monoclinic Ba2GeTe2Se2 (P21/m) (gap: G0W0, wavelength: 480, thickness: 500) was studied in r2SCAN with independent particles and G0W0's gap, where its spread of the onset of absorption between polarisations equals 0.51 eV, its absorption coefficient at 480 nm equals 1.36 per μm, its limiting solar efficiency of a film 500 nm thick equals 14.5 % and its electronic permittivity by independent particles equals 6.01.

CuHgSeI (Pmma) was studied in r2SCAN with independent particles and HSE06's gap, where its spread of the onset of absorption between polarisations equals 0.32 eV, its electronic permittivity by independent particles equals 7.16, its limiting solar efficiency of a film 30 nm thick equals 7.8 % and its absorption coefficient at 589 nm equals 2.23 per μm.

Within r2SCAN+U with independent particles and r2SCAN+U's gap, α-V2O5 (Pmmn) is found to have a spread of the onset of absorption between polarisations of 0.10 eV, an electronic permittivity by independent particles of 5.67 and an absorption coefficient at 589 nm of 0.00 per μm. Experiment gives it an electronic permittivity of 4.